DFT results

r2SCAN meta-GGA predicts that the Ta-Nb-Cr compound Ta3NbCr8 (P-4m2) has a unit cell volume (12 atoms) of 163.3 Å³. PET-OMat-S (machine-learned potential) gives TiTa5C6 (titanium tantalum carbide) (P-3m1) a unit cell volume (12 atoms) of 132.9 Å³. revPBE+D3 gives Sn2P2S6 (Pc) a unit cell volume (Z = 2) of 427.4 Å³. DFT (PBE) predicts that SnSrTi2O6 (tin strontium titanium oxide) (P4/mmm) has a unit cell volume (10 atoms) of 122.5 Å³ and a volume per atom of 12.25 Å³. DFT (PBEsol) gives Na2AgAuTe2 (sodium silver gold telluride) (P-6m2) a unit cell volume (6 atoms) of 155.3 Å³ and a volume per atom of 25.88 Å³. B3LYP predicts that the Nb-Rh compound NbRh3 (Pm-3m) has a unit cell volume of 59.44 Å³ and a number of formula units Z of 1. r2SCAN meta-GGA gives NbW2Si6 (niobium tungsten silicide) (C222) a unit cell volume of 246.6 Å³ and a number of atoms in the cell of 18. optB88-vdW predicts that cubic perovskite YAlO3 (Pm-3m) has a unit cell volume of 50.60 Å³ and a number of atoms in the cell of 5. WC gives Hg2CuBSe4 (I-4) a unit cell volume (16 atoms) of 353.5 Å³. HSEsol predicts that Ag2O (Cmcm) has a unit cell volume (12 atoms) of 185.5 Å³. HSE06 hybrid DFT predicts that Hf2ZrTiO8 (Imm2) has a unit cell volume (24 atoms) of 286.8 Å³ and a volume per atom of 11.95 Å³. rev-vdW-DF2 predicts that Tl2PbTe2 (R-3m) has a unit cell volume (hexagonal axes, Z = 3) of 537.8 Å³. DFT (PBE) gives SiPSe3 (P21/c) a unit cell volume (Z = 4) of 539.3 Å³. r2SCAN meta-GGA gives Si7C7H9 (C2/m) a unit cell volume (92 atoms) of 992.7 Å³. BEEF-vdW predicts that ZrNi2Te3 (zirconium nickel telluride) (P21/m) has a unit cell volume (12 atoms) of 302.3 Å³. vdW-DF-C09 gives MoSi (P213) a unit cell volume of 115.1 Å³ and a number of atoms in the cell of 8. r2SCAN meta-GGA gives RuGe (ruthenium germanide) (Pm-3m) a unit cell volume of 27.26 Å³ and a number of formula units Z of 1. GFN1-xTB (tight binding) gives AlGa4NP4 (Cm) a unit cell volume of 404.3 Å³ and a number of formula units Z of 2. r2SCAN+D4 gives GeI2 (Pnma) a unit cell volume (12 atoms) of 456.4 Å³ and a volume per atom of 38.03 Å³. r2SCAN+rVV10 predicts that Sc2GeS5 (P21/c) has a unit cell volume (Z = 4) of 704.6 Å³ and a volume per atom of 22.02 Å³. r2SCAN meta-GGA predicts that EuHF3 (P21/m) has a unit cell volume of 119.2 Å³ and a number of formula units Z of 2. r2SCAN meta-GGA predicts that SnB3O6 (P21/c) has a unit cell volume (40 atoms) of 535.6 Å³. PET-MAD-S 1.6 (machine-learned potential) gives the Sr-Ag compound Sr5Ag (P4/mmm) a unit cell volume of 278.3 Å³, a number of formula units Z of 1 and a volume per atom of 46.39 Å³. EAM (force field) gives Zr4NiAg (P4/mcc) a unit cell volume of 237.3 Å³ and a number of formula units Z of 2. DFT (PBEsol) gives Sc5GaN6 (scandium gallium nitride) (P4/mmm) a unit cell volume (Z = 1) of 131.4 Å³. BEEF-vdW gives HgCdSeTe (Pm) a unit cell volume of 275.8 Å³, a number of formula units Z of 2 and a volume per atom of 34.47 Å³. PET-MAD-S 1.6 (machine-learned potential) gives BaAs (barium arsenide) (P-6m2) a unit cell volume (Z = 2) of 144.1 Å³. DFT (PBEsol) predicts that MgGeO3 (C2/m) has a unit cell volume (20 atoms) of 202.8 Å³. HSEsol predicts that KNaCdTe2 (potassium sodium cadmium telluride) (P3m1) has a unit cell volume (5 atoms) of 167.2 Å³. PET-MAD-S 1.6 (machine-learned potential) gives In5P4As (R3m) a unit cell volume (hexagonal axes) of 787.1 Å³ and a number of atoms in the cell of 30. PET-OMAD-S (machine-learned potential) gives BaHN (I4mm) a unit cell volume (Z = 2) of 102.1 Å³. optB88-vdW predicts that Ca2CoPtN (calcium cobalt platinum nitride) (P4/mmm) has a unit cell volume of 86.61 Å³ and a number of formula units Z of 1.